Calculated properties

Within r²SCAN+rVV10 shifted to the HSE06 gap, CsNaSr2Cl6 [R3, #146] is found to have an ordinary index no at 589 nm (E ⊥ c) of 1.63 and a c-axis refractive index at 589 nm of 1.62.

Within r²SCAN, Fe6Ga [R-3m, #166] (remark: metallic, and in good metals electrons carry most of the heat) is found to have a κe at 300 K (Wiedemann–Franz, PBEsol) of 26 W/(m K), a B/G of 2.40, a longitudinal speed of sound of 5.75 km/s, a shear-wave speed cs of 2.98 km/s, a mean sound speed of 3.33 km/s, a Debye temperature of 434 K and an amorphous limit of the lattice thermal conductivity of 1.2 W/(m K).

Within r²SCAN+U+rVV10, MnGa2Br6Cl2 [C2/m] is found to have an average volume per atom of 29.8 Å³/atom.

Within r²SCAN, Ba2Si5N8 [Pmn21, #31] is found to have a phonon cutoff frequency of 1169 cm⁻¹, a highest zone-centre LO frequency of 1169 cm⁻¹, a phonon band center of 517 cm⁻¹, a TD derived from the average phonon frequency of 992 K, a largest phonon DOS gap of 9 cm⁻¹ and an E_ZPE of 96.2 meV/atom.

LiZn4P3 [R-3m, #166] was studied in r²SCAN shifted to the HSE06 gap, where its calculated onset–gap separation (E_onset − E_gap) equals 1.07 eV, its direct absorption onset at α = 10 μm⁻¹ equals 2.47 eV, its direct optical absorption coefficient α at λ = 589 nm equals 0.41 per μm and its maximum theoretical PV efficiency for a 0.5-micrometer-thick absorber (direct absorption only) equals 9.7 %.

Cu2ScAlSe4 [I-42m, #121] ((001) in-plane biaxial strain of +1.5%) was studied in PBEsol (remark: without LO-TO splitting), where its highest Γ-point phonon frequency equals 340 cm⁻¹.

Within HSE06, RbCuPdF5 [Imma, #74] is found to have a magnitude of the largest Cu magnetic moment within atomic spheres of 0.83 μB.

Within r²SCAN with HSE06 band edges, Be incorporated on the Al sublattice (BeAl) in olivine-type MgAl2S4 (4c site (0.41, 0.25, 0.91)) is found to have a (-/0) thermodynamic transition level above the valence band edge of 0.90 eV and a (-/0) thermodynamic transition level below the conduction band edge of 3.16 eV.

Fe2Ni3Pt2 [C2/m, #12] was studied in r²SCAN, where its ρλ product along the least favorable axis equals 12.9 ×10⁻¹⁶ Ω m² and its transport spin polarization equals 59 %.

Ag5PdAl9 [R3, #146] was studied in PET-MAD-S 1.6 (machine-learned potential), where its enthalpy of formation equals -0.09 eV/atom.

Y3Pd3Ag2 [P63/mcm, #193] was studied in r²SCAN, where its g(EF) equals 0.66 per eV per atom.

Ti3Zn2Ga4 [C2/m, #12] was studied in r²SCAN, where its reflectance dip wavelength equals 470 nm and its reflectance R(λ_dip) equals 42 %.